{"formula": "monoclinic NaCuSO₄F", "sg": "C2/c", "xc": "r2SCAN meta-GGA", "hole mass along an axis tilted 7° from [101] [m_0]": 8.7, "effective mass of holes in the b direction [m_0]": 20, "hole mass along an axis tilted 6° from [101̄] [m_0]": 38}
{"formula": "triclinic CrNiFr₂S₄", "sg": "P1̄", "xc": "r2SCAN+rVV10", "calculated E_g [eV]": 0.1}
{"formula": "CrTi2ZrN4", "sg": "R3m", "xc": "MACE-MPA-0 (machine-learned potential)", "volume [Å³ per atom]": 10}
{"formula": "non-crystalline silicon-arsenic-tellurium-selenium (8 at.% Si, 48 at.% As, 18 at.% Te and 26 at.% Se)", "xc": "r2SCAN+rVV10", "remark": "a learned potential made the glass", "harmonic vibrational heat capacity per unit mass at 100 K [J/(g K)]": 0.208, "harmonic vibrational heat capacity per unit mass at 150 K [J/(g K)]": 0.248, "harmonic vibrational heat capacity per unit mass at 200 K [J/(g K)]": 0.269, "harmonic vibrational heat capacity per unit mass at 250 K [J/(g K)]": 0.280, "harmonic vibrational heat capacity per unit mass at room temperature [J/(g K)]": 0.287, "harmonic vibrational heat capacity per unit mass at 400 K [J/(g K)]": 0.295}
{"formula": "tetragonal PtNi₄La₂Sb₃", "sg": "P4̄m2", "xc": "r2SCAN meta-GGA", "Fermi-level density of states [per eV per atom]": 0.69}
{"formula": "monoclinic CuHf₄Ge₄", "sg": "C2/m", "xc": "r2SCAN meta-GGA", "elastic stiffness C46 [GPa]": 5.8}
{"formula": "hexagonal LiCl", "sg": "P6₃mc", "xc": "r2SCAN meta-GGA", "vibrational free energy F_vib at T = 50 K [meV per atom]": 43, "vibrational free energy F_vib at T = 100 K [meV per atom]": 40, "vibrational free energy F_vib at T = 200 K [meV per atom]": 24, "vibrational free energy F_vib at T = 298 K [meV per atom]": 0.0, "vibrational free energy F_vib at T = 600 K [meV per atom]": -117, "vibrational free energy F_vib at T = 1000 K [meV per atom]": -330}
{"formula": "BeTe", "sg": "F-43m", "case": "+1.2% uniaxial strain along [110]", "xc": "DFT-LDA", "electron band mass [m_0]": 0.35}
{"formula": "CaCu2Ga2", "sg": "P4/nmm", "xc": "r2SCAN meta-GGA", "absorption cross section per unit volume of a small sphere in water from 400 to 700 nm [μm²/μm³]": 28, "absorption cross section per unit volume of a small sphere in water from 700 to 1350 nm [μm²/μm³]": 3.7}
{"formula": "NaV3O6", "sg": "P63/m", "xc": "r2SCAN meta-GGA", "B_0 [GPa]": 173}
{"formula": "NaRhF6", "sg": "C2/m", "xc": "r2SCAN meta-GGA", "magnetization [T]": 0.19}
{"formula": "monoclinic In₆AuNi₂Pd", "sg": "Pm", "xc": "GGA-PBEsol", "DOS near E_F (about ±0.2 eV) [states/eV per atom]": 0.257}
{"formula": "rhombohedral Cu₄CaAs₂", "sg": "R3̄m", "xc": "r2SCAN meta-GGA", "bare conduction-electron plasma energy E_p [eV]": 3.19, "unscreened plasma energy (minimum over polarisation directions) [eV]": 2.95, "lowest volume plasmon energy E_p [eV]": 15.07, "solar absorptivity of the opaque material [%]": 55, "visible light transmittance of a 10 nm film [%]": 23, "spectral width of the hyperbolic regime [eV]": 0.00}
{"formula": "orthorhombic TiFeKS₃", "sg": "Cmcm", "xc": "r2SCAN meta-GGA", "splitting between the top valence band and the next same-spin band [eV]": 0.01}
{"formula": "orthorhombic Sc₂SbS", "sg": "Pnma", "xc": "r2SCAN meta-GGA", "elastic stiffness C11 [GPa]": 144, "elastic stiffness C12 [GPa]": 52.6, "elastic stiffness C13 [GPa]": 58.8, "elastic stiffness C22 [GPa]": 126, "elastic stiffness C23 [GPa]": 53.8, "elastic stiffness C33 [GPa]": 145}
{"formula": "monoclinic Cd₃Na₂Br₈", "sg": "C2/m", "xc": "r2SCAN+rVV10", "E_hull [meV per atom]": 30, "E_coh [eV/atom]": 2.64, "density ρ [g/cm^3]": 4.53}
{"formula": "monoclinic CdLi₂GeSe₂Te₂", "sg": "C2", "xc": "GGA-PBEsol", "lowest zone-centre optic mode frequency (negative when imaginary) [cm-1]": 43.07}
{"formula": "triclinic Ga₂Sb₂TeS₃Se₂", "sg": "P1", "case": "in the Ga₂Al₂TeS₃Se₂ lattice", "xc": "HSE06 hybrid DFT", "lowest zone-centre optic mode frequency (negative when imaginary) [cm-1]": 40.77}
{"formula": "Y5Mg4Zn", "sg": "P4/mmm", "xc": "r2SCAN meta-GGA", "ω_p [eV]": 3.03, "root-mean-square Fermi velocity [×10⁵ m/s]": 3.27, "ρ·λ [×10⁻¹⁶ Ω m²]": 20.1, "plasma frequency along the direction where it is lowest [eV]": 2.94, "largest intraband plasma frequency [eV]": 3.07, "ρλ along the most favorable axis [×10⁻¹⁶ Ω m²]": 19.3}
{"formula": "tetragonal Cd₂SeS", "sg": "P4̄m2", "case": "F-for-S substitution, at the allowed chemical potentials that minimize its formation energy", "xc": "r2SCAN+rVV10 with HSE06 band edges", "remark": "further charges may be stable", "charge-state +1 formation energy (E_F at the VB maximum) [eV]": -0.33, "charge-state -1 formation energy (E_F at the VB maximum) [eV]": 3.13}
{"formula": "Co4ZnAl5", "sg": "P4/mmm", "xc": "GGA-PBEsol", "DOS near E_F (about ±0.2 eV) [states/eV per atom]": 0.525, "G_Hill [GPa]": 69.50, "E_Hill [GPa]": 181.1, "single-crystal elastic constant C11 [GPa]": 250.2, "single-crystal elastic constant C12 [GPa]": 110.8, "single-crystal elastic constant C13 [GPa]": 134.3}
{"formula": "CaAl2TiO6", "sg": "C2/c", "case": "holes", "xc": "r2SCAN + SOC", "remark": "The holes are so heavy that they may hop rather than move in bands, which the calculation assumes", "Seebeck coefficient at 600 K and a carrier concentration of 1e+18 cm⁻³ [uV/K]": 814, "Seebeck coefficient at 600 K and a carrier concentration of 1e+19 cm⁻³ [uV/K]": 616, "Seebeck coefficient at 600 K and a carrier concentration of 1e+20 cm⁻³ [uV/K]": 417, "Seebeck coefficient at 600 K and a carrier concentration of 1e+21 cm⁻³ [uV/K]": 220}
{"formula": "rhombohedral TaInMg₂O₆", "sg": "R3", "xc": "DD-r2SCANH with spin-orbit coupling", "calculated E_g [eV]": 6.6}
{"formula": "orthorhombic CuNb", "sg": "Cmcm", "xc": "r2SCAN meta-GGA", "Fermi-level density of states [per eV per atom]": 0.62}
{"formula": "rhombohedral ZnAg₃Na₂", "sg": "R3̄m", "xc": "r2SCAN meta-GGA", "CIE 1976 lightness": 93, "a* value": 0.00, "colour coordinate b*": 1, "chroma in the CIE L*a*b* colour space": 1}
{"formula": "tetragonal Nb₁₂CrO₁₀", "sg": "I4mm", "xc": "r2SCAN meta-GGA", "remark": "the magnetic order is undecided", "maximum local moment m_max [μ_B]": 1.43, "magnetization [T]": 0.00, "magnitude of the spin polarisation P at the Fermi energy [%]": 0.00}
{"formula": "(001)-oriented alpha-Np surface", "case": "5.9 Å slab", "xc": "r2SCAN meta-GGA", "work function Φ [eV]": 2.8}
{"formula": "tetragonal Al₂AgZr", "sg": "P4/mmm", "xc": "r2SCAN meta-GGA", "ρλ figure of merit along the worst transport axis [×10⁻¹⁶ Ω m²]": 19.3}
{"formula": "trigonal CaSr₂O₃", "sg": "P3̄m1", "case": "Fe-for-Ca substitution, at the allowed chemical potentials that minimize its formation energy", "xc": "r2SCAN with HSE06 band edges", "charge-state +2 formation energy (E_F at the VB maximum) [eV]": -1.84, "charge-state +1 formation energy (E_F at the VB maximum) [eV]": -0.95, "charge-state 0 formation energy (E_F at the VB maximum) [eV]": 1.66, "charge-state -1 formation energy (E_F at the VB maximum) [eV]": 5.86}
{"formula": "triclinic C₁₈H₁₂N₂O₂", "sg": "P1̄", "xc": "r2SCAN+rVV10", "hole mass along an axis tilted 6° from [11̄0] [m_0]": 1.8, "m_h at 22° to [100] [m_0]": 3.4}
{"formula": "rhombohedral TaHS₂", "sg": "R3m", "xc": "r2SCAN+rVV10", "E_f [eV/atom]": -1.0}
{"formula": "orthorhombic InCu₂Sr₂", "sg": "Cmmm", "xc": "r2SCAN meta-GGA", "Sr 4d contribution to N(E_F) in states per eV per Sr atom": 0.58, "Cu 3d contribution to N(E_F) in states per eV per Cu atom": 0.066, "In 5s contribution to N(E_F) in states per eV per In atom": 0.039, "In 5p contribution to N(E_F) in states per eV per In atom": 1.04}